compound	symmetry	functional	result
Cu$_{5}$Al	P2/m	DFT (LDA)	volume of the unit cell 69.28 Å³; number of atoms in the cell 6
ZrAg3B2	P6/mmm	PET-OMat-S (machine-learned potential)	unit-cell volume (6 atoms) 88.07 Å³
ordered Cd$_{0.2}$Zn$_{0.8}$Se$_{0.6}$Te$_{0.4}$	R3m	DFT-PBEsol	unit cell volume (hexagonal axes, 30 atoms) 768.2 Å³
jacobsite (MnFe$_{2}$O$_{4}$)	-	rVV10	cell volume V (56 atoms) 607.0 Å³